r2SCAN predicts that monoclinic LaAgGa [C2/m] (remark: metallic, and in good metals electrons carry most of the heat) has a Pugh's ratio B/G of 2.03, a P-wave velocity VP of 3.75 km/s, a vt of 2.04 km/s, a mean sound velocity vm of 2.28 km/s, a Debye temperature of 235 K and a minimum lattice thermal conductivity of 0.53 W/(m·K).
PET-OMat-S (machine-learned potential) predicts that tetragonal Sc2Zr2FeRuCo2 [I4mm] ((001) plane strained biaxially by +2.4%) has a lowest ω_opt(Γ) (< 0 if imaginary) of 104.1 1/cm.
r2SCAN predicts that CaPtCd2 [Pnma] has an unscreened Drude plasma frequency ħω_p of 3.90 eV, a minimum unscreened ħω_p over polarizations of 3.55 eV, a first (lowest) plasmon energy of 8.42 eV, a plasmonic FOM (−Re ε/Im ε) at 633 nm of 0.60, a percentage of solar radiation absorbed by an opaque slab of 35 % and a light transmittance τv of a 10 nm layer of 38 %.
HSE06 gives monoclinic CsLiCeBr5 [C2/c] a calculated Eg of 4.81 eV.
r2SCAN gives tetragonal Y2CrAuC [P4/mmm] an absorption cross section per particle volume (C_abs/V) for a small sphere immersed in water, 400 to 700 nm of 20 μm²/μm³ and an absorption cross section per particle volume (C_abs/V) for a small sphere immersed in water, 700 to 1350 nm of 7.1 μm²/μm³.
r2SCAN with HSE06 band edges gives a S antisite on the Zn site in monoclinic Zn3SeS2 [Cc] (Wyckoff 4a (0.02, 0.41, 0.01), at the chemical potential limit that most favors the defect) a ΔEf(q = +2) with the Fermi energy at the VBM of 2.01 eV, a ΔEf(q = +1) with the Fermi energy at the VBM of 2.10 eV, a ΔEf(q = 0) with the Fermi energy at the VBM of 2.78 eV, a ΔEf(q = -1) with the Fermi energy at the VBM of 4.53 eV and a ΔEf(q = -2) with the Fermi energy at the VBM of 6.54 eV.
r2SCAN gives Na2Ba2B10O17(OH)2 [C2] an elastic stiffness C44 of 10.4 GPa, an elastic stiffness C55 of 59.5 GPa, an elastic stiffness C66 of 63.6 GPa, an elastic stiffness C15 of -13.5 GPa, an elastic stiffness C25 of -0.6 GPa and an elastic stiffness C35 of -2.8 GPa.
r2SCAN predicts that Ti2AgCu3 [P3m1] has a mean atomic volume of 14.3 Å³/atom.
r2SCAN+rVV10 with HSE06 band edges predicts that As on the Te site in monoclinic LaGaTe2 [P21/m] (2e site at (0.72, 0.25, 0.93), most favorable growth conditions for the defect) (remark: further charges may be stable) has a ΔEf(q = +1) with the Fermi energy at the VBM of 1.10 eV, a ΔEf(q = 0) with the Fermi energy at the VBM of 1.25 eV and a ΔEf(q = -1) with the Fermi energy at the VBM of 1.37 eV.
r2SCAN gives monoclinic PdRhF6 [P21/c] a me* of 10.00 m0.
r2SCAN+U gives trigonal AcCrGeO6 [P-31c] a formation energy from the elements of -2.44 eV/atom.
PET-MAD-S 1.6 (machine-learned potential) predicts that hexagonal TaMoC2 [P-6] has a lowest ω_opt(Γ) (< 0 if imaginary) of 132.1 1/cm.
r2SCAN predicts that popovite (Cu5O2(AsO4)2) has a ΔE to next VB (same spin) of 0.31 eV.
r2SCAN predicts that cubic In3AlP4 [P-43m] has a mean atomic volume of 24.3 Å³/atom.
PBEsol predicts that TlAgTe [P-6m2] has a lowest ω_opt(Γ) (< 0 if imaginary) of 19.64 1/cm.
In experiments on Cd2Ta2O7 (Fd-3m), the band gap is 3.35 eV. HSE06 predicts that Cd2Ta2O7 [Fd-3m] has a calculated smallest valence-to-conduction band separation at the same k-point of 4.09 eV, a calculated band-gap energy (incl. SOC) of 3.62 eV and a calculated min. direct gap (incl. SOC) of 4.05 eV.